- tetragonal Sn4S5 (space group I4/m, tetragonal): r²SCAN+rVV10 unit cell volume (18 atoms) 432.7 Å³
- rhombohedral Co3Ni (space group R-3m, rhombohedral): MEAM (force field) unit cell volume (hexagonal axes) 132.2 Å³, number of formula units Z 3, volume per atom 11.02 Å³
- orthorhombic GaAl3P3As (space group Pmm2, orthorhombic): GFN1-xTB (tight binding) unit cell volume 173.4 Å³, number of formula units Z 1
- tetragonal YCoIn5 (space group P4/mmm, tetragonal): r²SCAN unit cell volume 153.9 Å³, number of formula units Z 1
- Y3Ga5O12 (space group Ia-3d): r²SCAN unit cell volume (Z = 8) 1854 Å³
- Nb2SC MAX phase: PET-OMat-S (machine-learned potential) unit cell volume (8 atoms) 112.1 Å³, volume per atom 14.01 Å³
- VN (space group Fm-3m): PBEsol unit cell volume 67.58 Å³, number of formula units Z 4, volume per atom 8.448 Å³
- cubic CdRhNiIn (space group F-43m, cubic): HSE06 unit cell volume 251.1 Å³, number of formula units Z 4